compound & space group & method & remark & result \\
\hline
rock salt lutetium bismuthide & Fm-3m, no. 225 & MACE-MPA-0 (machine-learned potential) & - & cell volume (8 atoms) 239.2 Å³ \\
Mo2CrWB16 & P-1, no. 2 & DFT-PBEsol & - & cell volume (Z = 1) 163.2 Å³ \\
ordered Sn0.2Ge0.7Si0.1 & Cm, no. 8 & PET-OMAD-S (machine-learned potential) & - & conventional cell volume (20 atoms) 491.8 Å³; volume per atom 24.59 Å³ \\
RbTe & Pbam, no. 55 & DFT (LDA) & - & volume of the unit cell (8 atoms) 287.3 Å³; volume per atom 35.92 Å³ \\
B2SO6 & Ibam & r2SCAN+rVV10 & - & unit cell volume (36 atoms) 340.9 Å³ \\
silver aluminum sulfide & P3m1, no. 156 & vdW-DF3-opt2 & - & conventional cell volume (4 atoms) 73.21 Å³ \\
Ag2AlBO4 & I-4, no. 82 & DFT (r2SCAN) & - & unit cell volume (16 atoms) 173.8 Å³; volume per atom 10.86 Å³ \\
BaTm2CuO5 & Pnma, no. 62 & r2SCAN+D4 & - & unit cell volume 469.8 Å³; number of atoms in the cell 36 \\
SrPd5Sb3 & Cmcm, no. 63 & DFT (r2SCAN) & - & volume of the unit cell (36 atoms) 765.4 Å³; volume per atom 21.26 Å³ \\
smithsonite (ZnCO3) & R-3c & vdW-DF-cx & - & cell volume V (hexagonal axes) 281.1 Å³; number of atoms in the cell 30; volume per atom 9.370 Å³ \\
Ti3Ni & P4/mmm & EAM (force field) & - & conventional cell volume (4 atoms) 63.88 Å³; volume per atom 15.97 Å³ \\
SiAs2Se7 & P2/c, no. 13 & r2SCAN+rVV10 & - & unit cell volume (Z = 2) 640.8 Å³ \\
gold(III) oxide & Fdd2, no. 43 & DFT-PBEsol & - & unit cell volume (Z = 8) 524.6 Å³; volume per atom 13.11 Å³ \\
MnAlTe4 & P2/m & r2SCAN+rVV10 & - & cell volume V 160.7 Å³; number of formula units Z 1 \\
La4CoBi2 & Cmmm, no. 65 & HISS+SOC & - & conventional cell volume 430.9 Å³; number of formula units Z 2 \\
infinite-layer LaNiO2 & - & MS2 & - & unit-cell volume 51.76 Å³; number of atoms in the cell 4 \\
Zr2CN & P4/mmm, no. 123 & DFT-PBE & - & cell volume V 50.38 Å³; number of atoms in the cell 4 \\
post-perovskite magnesium metagermanate & Cmcm, no. 63 & MACE-MPA-0+D3(BJ) (machine-learned potential) & - & unit-cell volume (Z = 4) 184.0 Å³ \\
SnSiGe2 & R3m, no. 160 & WC & - & unit-cell volume (hexagonal axes) 304.6 Å³; number of formula units Z 3; volume per atom 25.38 Å³ \\
TlNpBr4 & C2/c, no. 15 & r2SCAN+rVV10 & - & unit cell volume (Z = 4) 865.7 Å³ \\
AgBiO2 & R-3m, no. 166 & DFT-PBE & - & unit cell volume (hexagonal axes, Z = 3) 226.6 Å³ \\
Pd20Ag3Au & I4/mmm, no. 139 & DFT-PBEsol & - & unit-cell volume (48 atoms) 714.6 Å³ \\
Sr2BeAs2 & Cmc2_1, no. 36 & DFT-PBEsol & - & cell volume V (Z = 4) 514.1 Å³ \\
Li3FeSi2O7 & P2_1, no. 4 & DFT (r2SCAN) & - & unit cell volume 286.8 Å³; number of formula units Z 2 \\
V4CoOs3 & Im-3m, no. 229 & DFT (r2SCAN) & doubtful & unit-cell volume (Z = 2) 212.9 Å³ \\
CsIr3Te8 & P-1, no. 2 & DFT (r2SCAN) & - & unit cell volume 760.8 Å³; number of atoms in the cell 24; volume per atom 31.70 Å³ \\
Y3TaPt12 & P4/mmm, no. 123 & DFT (r2SCAN) & - & volume of the conventional unit cell (Z = 1) 268.6 Å³ \\
B2 CoAl & Pm-3m & DFT-PBEsol & - & unit cell volume (Z = 1) 22.48 Å³; volume per atom 11.24 Å³ \\
CdZnSSe & R3m, no. 160 & AM05 & - & unit cell volume (hexagonal axes) 291.1 Å³; number of formula units Z 3 \\
CSi2 & P3m1 & DFT-PBEsol & - & unit cell volume (Z = 4) 153.2 Å³ \\
Sc4Ru2CuGa & R-3m & DFT (r2SCAN) & - & unit cell volume (hexagonal axes, Z = 3) 407.3 Å³ \\
MnCo4Ga5 & P4/mmm, no. 123 & PET-OMat-S (machine-learned potential) & - & unit cell volume 122.8 Å³; number of formula units Z 1 \\